Simulation summary

Within DFT-HSE06, InGaAl8As8Sb2 (Pm) is found to have a unit cell volume (20 atoms) of 492.0 Å³.
Within DFT-r2SCAN, Sc2Hf2Zr3 (C2/m) is found to have a unit cell volume (14 atoms) of 323.7 Å³.
Within PET-MAD-S 1.6 (machine-learned potential), ZnNa<sub>2</sub>PH (P2<sub>1</sub>/m, No. 11) is found to have a unit cell volume (10 atoms) of 169.2 Å³.
Within DFT (LDA), the Ni-Sn compound NiSn (Pm-3m, No. 221) is found to have a unit cell volume (Z = 1) of 30.41 Å³ and a volume per atom of 15.21 Å³.
Within DFT-HSE06, Na<sub>3</sub>TeO<sub>3</sub>F<sub>3</sub> (R3, No. 146) is found to have a unit cell volume (hexagonal axes, Z = 3) of 408.4 Å³.
Within DFT-PBEsol, MgZn7O8 (P3m1) is found to have a unit cell volume (16 atoms) of 189.8 Å³.
C4H5N2O3P (P21/c) was studied in PET-MAD-S 1.6+D3(BJ) (machine-learned potential), where its unit cell volume equals 619.9 Å³ and its number of atoms in the cell equals 60.
NaScTi<sub>2</sub>O<sub>6</sub> (sodium scandium titanium oxide) (P2<sub>1</sub>/m, No. 11) was studied in PBE0, where its unit cell volume equals 266.4 Å³ and its number of formula units Z equals 2.
TaGaBaRaO<sub>6</sub> (F-43m, No. 216) was studied in DFT-r2SCAN, where its unit cell volume equals 535.2 Å³ and its number of formula units Z equals 4.
Within DFT-PBEsol, ZnMgGe<sub>2</sub>O<sub>6</sub> (R3, No. 146) is found to have a unit cell volume (hexagonal axes) of 296.0 Å³, a number of atoms in the cell of 30 and a volume per atom of 9.865 Å³.
ordered SrTe<sub>0.25</sub>Se<sub>0.75</sub> (R-3m, No. 166) was studied in optPBE-vdW, where its unit cell volume (hexagonal axes, 24 atoms) equals 790.8 Å³ and its volume per atom equals 32.95 Å³.
Within DFT (LDA), InVO4 (Cmmm) is found to have a unit cell volume of 132.3 Å³, a number of atoms in the cell of 12 and a volume per atom of 11.03 Å³.
Ni<sub>4</sub>GeSi<sub>3</sub> (R3, No. 146) was studied in MACE-MPA-0 (machine-learned potential), where its unit cell volume (hexagonal axes) equals 279.7 Å³, its number of formula units Z equals 3 and its volume per atom equals 11.65 Å³.
Mn<sub>2</sub>TaWN<sub>4</sub> (manganese tantalum tungsten nitride) (Pmmn, No. 59) was studied in DFT-r2SCAN, where its unit cell volume (16 atoms) equals 163.0 Å³.
Within DFT-r2SCAN, CsRbPb<sub>2</sub>F<sub>6</sub> (cesium rubidium lead fluoride) (Pmc2<sub>1</sub>, No. 26) is found to have a unit cell volume (20 atoms) of 427.0 Å³.
Within DFT-r2SCAN, tetragonal YC<sub>2</sub> (I4/mmm, No. 139) is found to have a unit cell volume of 83.57 Å³ and a number of atoms in the cell of 6.